Computed values

Calculations on Fe3CuPtNi7 (space group Pmmm, No. 47) with r²SCAN yield a longitudinal sound velocity vl (polycrystalline) of 5.742 km/s, a transverse elastic wave velocity in the polycrystal of 3.052 km/s and a Debye temperature (elastic) of 450.9 K.

With r²SCAN, we obtain for Ti2CoIr2CuIn2 (space group P-4m2, No. 115) a net magnetization of 0.00 μB per atom.

With r²SCAN, we obtain for Y2Ir4GeSi3 (space group P-4m2, No. 115) (remark: metallic, and in good metals electrons carry most of the heat) a B/G ratio of 2.74, a compressional wave velocity of 5.09 km/s, a shear-wave speed cs of 2.52 km/s, an average speed of sound of 2.83 km/s, a Debye temperature of 329 K and a κ_min of 0.86 W m⁻¹ K⁻¹.

With r²SCAN, we obtain for KMo6S8 (space group R-3, No. 148) a zz component of the K electric-field-gradient tensor in its principal axis system of -2.83 ×10²¹ V/m², an EFG asymmetry parameter η at the K site of 0.00, a size of the K NMR quadrupolar coupling CQ of 4.13 MHz, a highest pure quadrupole resonance frequency of potassium of 2.07 MHz, a zz component of the Mo electric-field-gradient tensor in its principal axis system of -2.19 ×10²¹ V/m² and an EFG asymmetry parameter η at the Mo site of 0.50.

In experiments on Ta2O5 (phase not stated), the refractive index is 2.24 (single crystal, at 514.5 nm). With r²SCANh, of the electrons alone, at long wavelengths, we obtain for Ta2O5 (space group Pmmn, No. 59) a Δn of 0.252 and a RI of 2.105.

With r²SCAN+rVV10, we obtain for Ni5AlTe2 (space group I4/mmm, No. 139) a total DOS at the Fermi energy calculated with SOC of 0.37 per eV per atom.

With r²SCAN, we obtain for KAg3Mn(CN)6 (space group P312, No. 149) an occupation n_3p per K atom of 6.0, a VBM-referenced center of mass of the occupied K 3p partial DOS of -12.93 eV, an occupation n_4d per Ag atom of 9.7, a VBM-referenced center of mass of the occupied Ag 4d partial DOS of -3.62 eV, an occupation n_3d per Mn atom of 5.2 and a VBM-referenced center of mass of the occupied Mn 3d partial DOS of -1.75 eV.

With r²SCAN, we obtain for Y3Zn2Ga9 (space group Immm, No. 71) an incompressibility of 82 GPa.

With r²SCAN, we obtain for Sc2Ir5AlSi2 (space group P4/mbm) a CIELAB lightness L* of 77, a color coordinate a* of 1, a yellowness (b*) of 10 and a C* value in CIELAB color space of 10.

Calculations on Bi3SbTe6 (space group R-3m, No. 166) with r²SCAN+rVV10 yield a G of 19 GPa and an elastic modulus (E) of 47 GPa.

Calculations on substitutional zinc on the indium site (Zn_In) in wurtzite InAs (space group P6_3mc, No. 186) (in the growth that favours it most) with r²SCAN+rVV10 with HSE06 band edges yield a formation energy with the Fermi level at midgap of 0.32 eV.

Calculations on Pd on Sn's site in rutile SnO2 (space group P42/mnm) with HSE06 (remark: further charges may be stable) yield a ZPL position for electron capture by a center of charge +1 of 2.65 eV, a relaxation energy for electron capture in charge state +1 of 0.79 eV, a ⟨ħω⟩ (e⁻ capture, initial q = +1) of 77 meV, a lower bound on the Huang–Rhys factor S for electron capture in charge state +1 of 10.3, a classical electron capture barrier for charge state +1 of 1.11 eV and a peak emission energy Eem for electron capture at charge +1 (if radiative) of 1.87 eV.

Calculations on glassy Si0.84Mg0.16O0.42N0.94 with r²SCAN+rVV10 (remark: a learned potential made the glass; this method failed its lab check; its conductivities tend to be low) yield a kAF (T = 300 K) of 1.25 W m⁻¹ K⁻¹ and a thermal diffusivity a (T = 300 K) of 0.596 mm²/s.

With HSE06 + SOC, we obtain for electrons in BaBi2O6 (space group Fddd, No. 70) a thermoelectric power at 600 K and a carrier density of 1e+18 cm⁻³ of -483 μV/K, a thermoelectric power at 600 K and a carrier density of 1e+19 cm⁻³ of -288 μV/K and a thermoelectric power at 600 K and a carrier density of 1e+20 cm⁻³ of -118 μV/K.

Calculations on a (11-20) slab of LaSeF (space group P6_3/mmc, No. 194) (4.2 Å film) with LDA yield a CBM depth below vacuum of 4.46 eV.

With r²SCAN, we obtain for a (111) slab of L21 Ni2TiGa (a half-occupied layer of Ni termination above Ti and, on the other side, a half-occupied layer of Ni termination above Ga) an averaged surface energy E_surf of 2.22 J/m2 and an isotropic part of the mean tensile surface stress of 1.9 N/m.